PBE gives PbSO3 [P21/m] a cell volume (Z = 2) of 154.9 Å³ and a volume per atom of 15.49 Å³.